First-principles data

Sr2MnRuO6 (I4/m), double counting: following, kelvin: 600 by PBEsol+DMFT at 600 K, paramagnetic -> E_g (DMFT, paramagnetic) 0.4 eV, largest screened local moment along one axis from paramagnetic DMFT 3.8 μB, maximum DMFT instantaneous local moment √⟨m_z²⟩ 3.91 μB
LuTiFeCo (F-43m) by DFT-r2SCAN -> density ρ 9.24 g cm⁻³, cohesive energy (E_coh) 4.65 eV per atom, total DOS at the Fermi energy 0.345 per eV per atom
Ca(OH)2·H2O (Pmm2) by r2SCAN+D3 -> computed bandgap energy 4.00 eV
Li2ZnB2 (R-3m) by DFT-r2SCAN -> magnetic moment 0.00 μB per atom
La2NiCoO6 (P21/c) by r2SCAN+U -> density ρ 7.11 g cm⁻³, decomposition energy (negative if stable) -13 meV atom⁻¹
NbIr (Pnma) by DFT-r2SCAN -> magnetic moment 0.00 μB per atom
cubic barium chloride (Fm-3m) by HSE06@PBE -> computed bandgap energy 6.94 eV
AgCuPt (F-43m) by DFT-PBE (remark: doubtful) -> ⟨v_F⟩ 4.072 10⁵ m/s
LiNiO2 (C2/m) by r2SCAN+U -> degree of spin polarisation of a current flowing in the best direction 0.0 %, max. AM spin splitting 0.00 eV, average altermagnetic (AM) splitting of opposite-spin bands 0.000 eV
rock-salt lanthanum phosphide, P = 6 GPa by DFT-PBEsol -> density of states within about 0.2 eV of the Fermi energy 0.151 states/eV per atom, ⟨v_F⟩ 3.836 10⁵ m/s, G_Hill 50.05 GPa, Hill Young's modulus E_H 128.8 GPa, elastic stiffness c11 236.3 GPa, elastic stiffness c12 32.45 GPa
KNbV2O8 (Pnma) by r2SCAN+rVV10 -> density ρ 3.46 g cm⁻³, decomposition energy (negative if stable) -3 meV atom⁻¹, cohesive energy (E_coh) 6.04 eV per atom
BaAu4In4 (I422) by DFT-r2SCAN -> formation energy from the elements -0.44 eV per atom
defect chalcopyrite zinc thiogallate (I-4) by r2SCAN+rVV10 -> density ρ 3.84 g cm⁻³, decomposition energy (negative if stable) -32 meV atom⁻¹, cohesive energy (E_coh) 3.76 eV per atom; vs lab value: density 3.8 g/cm³ (defect chalcopyrite, structure assignment uncertain)
D03 Cu3Al, P = 10 GPa by EAM (force field) -> atomic volume 10.8 Å³/atom
Fr3Sb2Cl9 (R3m) by DFT-HSE06 -> computed bandgap energy 3.47 eV
Co5Pt13Sn2 (Cmmm) by DFT-PBE -> atomic volume 15.2 Å³/atom
LiGa(TeO3)2 (P21/c) by DFT-r2SCAN -> density ρ 5.93 g cm⁻³, decomposition energy (negative if stable) 64 meV atom⁻¹, cohesive energy (E_coh) 4.07 eV per atom
Pd3Te2 (Cmcm) by DFT-r2SCAN -> magnetic moment 0.00 μB per atom
HgSbS3 (P-1), freestanding sheet, 2-layer slab by PBE+D3(BJ) -> cleaving energy 0.35 J/m2
Li4Ca3Si2N6 (C2/m) by DFT-r2SCAN -> density ρ 2.86 g cm⁻³, decomposition energy (negative if stable) 8 meV atom⁻¹, cohesive energy (E_coh) 4.53 eV per atom
antimony(III) chloride (SbCl3) (P63/mmc) by r2SCAN+D4 -> minimum VB1–VB2 splitting over states near the VBM 0.08 eV, minimum eigenvalue of the hole effective-mass tensor 0.48 m_0, maximum eigenvalue of the hole effective-mass tensor 5.83 m_0, vertical energy spacing from the valence band edge to the next band below 0.33 eV, limited density-of-states mass m_de for electrons 2.01 m_0
AgCu2Sn (P21/m), (010) surface, 8.9 Å film by MACE-MPA-0 (machine-learned potential) -> surface energy 0.68 J/m2
LiNi2ZnH6 (P4/mmm) by DFT-r2SCAN -> atomic volume 6.7 Å³/atom
NaSbTe2 (R-3m) by r2SCAN+rVV10 -> wavenumber of the softest optical phonon 65 cm^-1, maximum phonon frequency ω_max at Γ (with NAC) 183 cm^-1, vibrational frequency of sodium moving in phase with its own copies 133 cm^-1
wurtzite aluminum nitride (P63mc), ε = +3% along [11-20], all other strain components zero by mBJ -> directionally averaged hole effective mass (harmonic mean) 0.735 m_0
TiSnS2Se2 (P2/m), freestanding sheet, 2-layer slab by PBE+D3(BJ) -> cleaving energy 0.43 J/m2
gallane (GaH3) (Fd-3m) by revPBE+D3(BJ) -> computed bandgap energy 0.53 eV
PtIn2 (Fm-3m) by DFT-r2SCAN -> formation energy from the elements -0.61 eV per atom
BiCd2O2(PO4) (Cc) by r2SCAN+U, scaled to measurement -> Mn²⁺ emission energy (r2SCAN+U) 1.82 eV
IrCuAl2 (Cmme) by DFT-r2SCAN -> formation energy from the elements -0.72 eV per atom
NaMgF3 (P4/mbm) by DFT-HSE06 -> computed direct gap E_g^dir 8.98 eV
BaAu2Ga2 (I4/mmm) by DFT-r2SCAN -> density ρ 9.61 g cm⁻³, decomposition energy (negative if stable) 11 meV atom⁻¹, cohesive energy (E_coh) 3.53 eV per atom, total DOS at the Fermi energy 0.55 per eV per atom